DFT results

crystal; symmetry; case; theory; remark; surface energy [J/m²]
Sc₂SeS; No. 166; (101̄7) face; DFT (LDA); -; 0.98
Ba-In-Ga compound BaIn₂Ga; No. 38; (010) face, 5.0 Å film; HSEsol; doubtful: it includes the strain energy of another functional's geometry; 0.62
lanthanum tin telluride (La₂SnTe); No. 141; (105) face; r²SCAN+rVV10; -; 0.87
Ag-Cu-Al compound Ag₄CuAl₃; No. 10; (110) face, 12.3 Å film; N12; doubtful: it includes the strain energy of another functional's geometry; 0.98
barium strontium silicide (BaSrSi₄); No. 62; (210) face; r²SCAN+rVV10; -; 0.66
La-Mg-Ni compound LaMg₂Ni; No. 63; (112) face, no spin; r²SCAN+rVV10; perhaps lowered by a distortion; 1.04
niobium phosphide (NbP); No. 109; (102) face; DFT-r2SCAN; -; 2.46
gadolinium titanium niobium oxide (GdTiNbO₆); No. 33; (001) face; DFT-r2SCAN; -; 1.26
aluminum antimonide (AlSb); No. 136; (110) face, 13.3 Å film; MACE-MPA-0 (machine-learned potential); -; 0.45
Zr-Cu compound Zr₄Cu₃; No. 139; (103) face; DFT-r2SCAN; -; 1.92
langasite-type Ba₃Zn₃(TeO₆)(PO₄)₂; -; (101̄0) face; r²SCAN+rVV10; -; 0.80
scandium bismuth oxide (ScBiO₃); No. 14; (001) face, 11.3 Å film; TM; doubtful: it includes the strain energy of another functional's geometry; 0.63
Mg-Pt compound Mg₃Pt₇; No. 12; (100) face, 20.8 Å film; DFT-r2SCAN; -; 1.51
Ni₃Sb₄O₆F₆; No. 217; (110) face, a half-occupied layer of Ni₂F₂ termination above Sb; r²SCAN+U; -; 0.71
CsUO₂(SeO₃)Cl; No. 14; (011) face, Cl termination above O; DFT-r2SCAN; -; 0.12
Nb2B3; Cmcm; (010) surface, ending in Nb over B; DFT-r2SCAN; -; 3.08